DFT results

crystal; space group; method; result
rubidium tetraborate; Fdd2, no. 43; r²SCAN+rVV10; volume of the conventional unit cell (Z = 8) 1343 Å³
zinc-blende scandium mononitride; -; PET-OMAD-S (machine-learned potential); "unit cell volume (8 atoms) 113.3 Å³; volume per atom 14.16 Å³"
Nb2N3; C2/c; r²SCAN; "volume of the unit cell 238.0 Å³; number of atoms in the cell 20"
BaGa3Al4; P4/mmm; r²SCAN; volume of the conventional unit cell (Z = 1) 168.1 Å³